Calculated properties

| crystal | space group | theory | result |
|---|---|---|---|
| Nb2PS10 | P21212 | r²SCAN+rVV10 | in-plane m_e* 2.3 m0; m_e* (DOS) 2.1 m0; effective density of states in the conduction band at 300 K 7.8e+19 cm^-3; splitting between the lowest and second-lowest conduction bands 0.00 eV; hole mass 2.9 m0; hole eff. mass (in-plane) 2.0 m0 |
| epsilon-molybdenum trioxide | - | r²SCAN+rVV10 | in-plane m_e* 0.73 m0; m_e* (DOS) 2.6 m0; effective density of states in the conduction band at 300 K 1.1e+20 cm^-3; splitting between the lowest and second-lowest conduction bands 0.05 eV; hole mass 1.8 m0; hole eff. mass (in-plane) 1.2 m0 |
| Bi14O34S5 | C2 | DFT (r2SCAN) | in-plane m_e* 0.88 m0; m_e* (DOS) 1.4 m0; effective density of states in the conduction band at 300 K 3.9e+19 cm^-3; splitting between the lowest and second-lowest conduction bands 0.11 eV; hole mass 21 m0; hole eff. mass (in-plane) 15 m0 |
| VSn2F6 | C2/m | r²SCAN+U+rVV10 | in-plane m_e* 0.88 m0; m_e* (DOS) 0.94 m0; effective density of states in the conduction band at 300 K 2.3e+19 cm^-3; energy offset of the next same-spin conduction band 0.43 eV; hole mass 9.2 m0; hole eff. mass (in-plane) 7.7 m0 |